Calculated properties

compound	symmetry	system	theory	remark	result
tetragonal NbAgZn2	#123	-	r2SCAN	-	bulk modulus B 130 GPa
tetragonal BaCu2O2(100) covered by hexagonal Hf(0001)	-	-	r2SCAN+rVV10 with HSE06 band edges	this method failed a lab check: a barrier's change between two metals on one substrate	electron injection barrier 0.40 eV; hole injection barrier 2.19 eV
rhombohedral InTe	#166	n-type conduction	r2SCAN + SOC	The undoped crystal's own electrons and holes change the coefficient by 10 μV/K or more up to 10¹⁸ per cm³ at 600 K and up to 10¹⁹ at 900 K, and the second set's often at heavier doping and lower temperature too. Those values hang on the gap, and on giving electrons and holes the same relaxation time. r2SCAN usually makes a gap too narrow. HSE06 gives these bands a gap of 0.84 eV	thermopower S with 1e+18 carriers/cm³ at 600 K -502 μV/K; thermopower S with 1e+19 carriers/cm³ at 600 K -327 μV/K; thermopower S with 1e+20 carriers/cm³ at 600 K -149 μV/K; thermopower S with 1e+21 carriers/cm³ at 600 K -41 μV/K
monoclinic RaAgAmS3	#12	-	r2SCAN+rVV10	-	magnetization 0.45 T; spin polarisation at the Fermi level 100 %
orthorhombic Hf6MoFe5	#65	-	r2SCAN	-	V_zz at the Mo nucleus -1.28 ×10²¹ V/m²; asymmetry parameter η of the Mo EFG tensor 0.36; modulus of the molybdenum nuclear quadrupole coupling e²Qq/h 0.683 MHz; highest ν_NQR(Mo) 0.200 MHz
hexagonal Y2Pd3Al	#194	-	r2SCAN	-	bulk modulus B 116 GPa
Y3Sb2As	I4/mmm	-	r2SCAN+rVV10	-	ratio of absorption cross-section to particle volume for a small sphere suspended in water at wavelengths of 400 to 700 nm 12 μm²/μm³; ratio of absorption cross-section to particle volume for a small sphere suspended in water at wavelengths of 700 to 1350 nm 4.5 μm²/μm³
tetragonal Sc5Pd2As	#140	-	r2SCAN	-	plasma energy 2.08 eV; root-mean-square Fermi velocity 2.09 ×10⁵ m/s; electrical resistivity times electron MFP 26.5 ×10⁻¹⁶ Ω m²; minimum plasma frequency 1.93 eV; ω_p,max 2.36 eV; ρλ product along the best axis 21.4 ×10⁻¹⁶ Ω m²